Hf2TiSi2 (P4/mbm) was studied in DFT-r2SCAN, where its unit cell volume (Z = 2) equals 171.6 Å³.

Within PET-MAD-S 1.6 (machine-learned potential), CaAg4P2 (P42/mnm) is found to have a unit cell volume (14 atoms) of 262.8 Å³ and a volume per atom of 18.77 Å³.

Within DFT-PBEsol, AlCoTi (P-62m) is found to have a unit cell volume of 120.0 Å³ and a number of formula units Z of 3.

Within DFT-r2SCAN, PtAg2Au (R-3m) is found to have a unit cell volume (hexagonal axes, Z = 3) of 199.7 Å³.

Within DFT-r2SCAN, Sc3LaN4 (P-43m) is found to have a unit cell volume of 129.5 Å³, a number of formula units Z of 1 and a volume per atom of 16.19 Å³.

Within DFT-r2SCAN, Cu2NbHfSi4 (P4mm) is found to have a unit cell volume (Z = 1) of 116.0 Å³ and a volume per atom of 14.50 Å³.

Within SevenNet-0 (machine-learned potential), Zn4SiGeO8 (I-4) is found to have a unit cell volume of 342.4 Å³ and a number of formula units Z of 2.

HgCaF5 (C2/c) was studied in DFT-r2SCAN, where its unit cell volume equals 479.4 Å³ and its number of formula units Z equals 4.

InAl3PAs3 (R3m) was studied in DFT-PBEsol, where its unit cell volume (hexagonal axes) equals 562.9 Å³ and its number of formula units Z equals 3.

B31 NiSi was studied in GFN1-xTB (tight binding) (remark: doubtful: it relaxed to a cell whose proportions differ from the given one's by over 8%), where its unit cell volume equals 111.2 Å³ and its number of formula units Z equals 4.

Within rVV10, Lu (P63/mmc) is found to have a unit cell volume (2 atoms) of 57.44 Å³.

Ba2Zn2GeSn (P-6m2) was studied in DFT-PBEsol, where its unit cell volume equals 172.4 Å³ and its number of atoms in the cell equals 6.